Simulation summary

Crystal  Symmetry  Method  Vibrational entropy (50 K) [J/(mol K)]  Vibrational entropy (100 K) [J/(mol K)]  Vibrational entropy (200 K) [J/(mol K)]  Vibrational entropy (298 K) [J/(mol K)]  Vibrational entropy (600 K) [J/(mol K)]  Vibrational entropy (1000 K) [J/(mol K)]
AgZn2BO4  I-42m  r2SCAN  16.0  50.4  112.0  164.0  277.6  372.8
trigonal Ag₂FeScO₄  P3̄m1  r2SCAN+U  20.0  57.6  128.8  188.0  312.0  410.4
Ti₂AlN MAX phase  -  r2SCAN  1.2  11.2  42.4  70.4  131.6  180.4
tetragonal EuBi₂O₄I  P4/mmm  r2SCAN  32.8  85.6  172.8  238.4  367.2  467.2
KScTeSe  R3m  r2SCAN+rVV10  18.4  57.6  115.6  153.2  221.2  272.0
KNaAl2O(AsO4)2  Pnma  r2SCAN  22  76  186  282  496  675
triclinic copper(II) hexafluorozirconate (CuZrF6)  P1̄  r2SCAN  21.6  67.2  150.4  214.4  341.6  440.0
monoclinic Fe₆O₇F₅  C2  r2SCAN+U  14  70  216  344  617  837
NaClO2·3H2O  P-1  r2SCAN+rVV10  23  70  152  218  364  493
monoclinic ScIn₃S₆  P2₁/m  r2SCAN  36  105  228  316  483  609
hexagonal barium lithium orthosilicate (Li2BaSiO4)  P6₃cm  r2SCAN  14.4  41.6  98.4  148.0  261.6  356.8
EuVO4  I41/amd  r2SCAN  9.0  34.2  85.2  126.6  214.8  286.8
rhombohedral SrSn₂As₂  R3̄m  r2SCAN+rVV10  30.0  83.5  159.0  206.5  292.0  355.5
Heusler Co₂HfSn  Fm3̄m  r2SCAN  8.8  39.2  92.8  129.2  197.2  247.6
triclinic CaAsP₂  P1̄  r2SCAN  9.6  34.4  80.4  114.4  180.0  230.0
K2PbNi(NO2)6  Fm-3  r2SCAN+U  70  200  407  552  854  1104
tetragonal SrLaCrO₄  I4mm  r2SCAN+U  9.8  39.9  103.6  155.4  264.6  350.0
B11 TiAg  P4/nmm  r2SCAN  7.0  23.2  49.8  68.0  101.8  127.0
orthorhombic rubidium metaarsenite (RbAsO2)  Pbcm  r2SCAN  18.4  46.8  90.0  120.8  183.2  232.4
tetragonal LuCu₂O₄  I4₁/a  r2SCAN  7.7  32.2  86.8  135.8  240.8  326.2
tetragonal MnFeSe₂  P4̄m2  r2SCAN+rVV10  18.8  51.2  104.8  141.2  208.4  259.2
orthorhombic Ba₃Nb₁₆O₂₃  Cmmm  r2SCAN  46  193  550  853  1499  2016
cubic La₆Mg₂₃P  Fm3̄m  r2SCAN  96  330  729  1002  1509  1887
Sr2ZrO4  Pbam  r2SCAN  9.8  39.2  103.6  156.8  267.4  353.5
tetragonal SrNb₄O₆  P4/mmm  r2SCAN  16  63  160  240  409  544
trigonal Ba₂Cd₂O₂TeSe  P3m1  r2SCAN+rVV10  52.8  128.0  236.0  308.0  442.4  543.2
orthorhombic La₂ZnS₄  Pnma  r2SCAN+rVV10  32.2  86.1  176.4  238.7  356.3  444.5
tetragonal MnCoAl₂  P4/mmm  r2SCAN  2.8  17.2  56.8  89.2  153.6  203.6
D023 MnPd3  I4/mmm  r2SCAN  13.2  48.4  104.8  142.0  210.4  260.8
trigonal KAg₃Mn(CN)₆  P312  r2SCAN  88  196  372  500  748  944
trigonal BaNiTeO₆  P312  r2SCAN+U  15.3  46.8  111.6  169.2  299.7  408.6
cubic Ba₄SiP₄  P4̄3n  r2SCAN+rVV10  49.5  129.6  249.3  330.3  480.6  594.0